Simulation summary

* monoclinic CaLiNaBr4 (Cm): PBEsol+D3(BJ) unit cell volume 357.9 Å³, number of atoms in the cell 14, volume per atom 25.56 Å³
* Co2Ge3TaO12 (Cmm2): r2SCAN+U conventional cell volume 345.2 Å³, number of atoms in the cell 36
* hexagonal In3La10Te3 (P-62m): r²SCAN cell volume 540.6 Å³, number of formula units Z 1
* LaIrGe3 (I4mm): DFT-LDA volume of the conventional unit cell (10 atoms) 191.5 Å³, volume per atom 19.15 Å³
* monoclinic ZnCu2GeO4 (C2/m): r²SCAN cell volume V 177.4 Å³, number of formula units Z 2
* CaYPt (P-62m): r²SCAN cell volume V (9 atoms) 231.2 Å³
* rhombohedral Ga2Co3Fe3 (R-3m): GGA-PBE (remark: not the ground state; doubtful) unit-cell volume (hexagonal axes, Z = 3) 287.8 Å³
* In4P3N (P-43m): PET-OMat-S (machine-learned potential) unit cell volume (Z = 1) 188.1 Å³
* cubic MnLa (Pm-3m): r²SCAN unit cell volume 55.02 Å³, number of formula units Z 1
* cubic AlNaCs2H6 (Fm-3m): r²SCAN cell volume V 633.0 Å³, number of formula units Z 4
* rhombohedral Zn5MgO6 (R3): GGA-PBEsol unit-cell volume (hexagonal axes) 426.8 Å³, number of formula units Z 3
* cubic tantalum metal (Im-3m): GGA-PBEsol conventional cell volume (2 atoms) 35.42 Å³
* PdPtP4 (P21/c): r²SCAN cell volume 188.4 Å³, number of atoms in the cell 12
* cubic Ti7Co16Ge8Bi (Fm-3m): r²SCAN unit cell volume (Z = 4) 1614 Å³, volume per atom 12.61 Å³
* monoclinic PbSnSi2CGe3 (Pm): MACE-MPA-0 (machine-learned potential) conventional cell volume 180.4 Å³, number of atoms in the cell 8
* rhombohedral CuNa3I4 (R-3m): r2SCAN+D3(BJ)-ATM cell volume (hexagonal axes, Z = 3) 717.1 Å³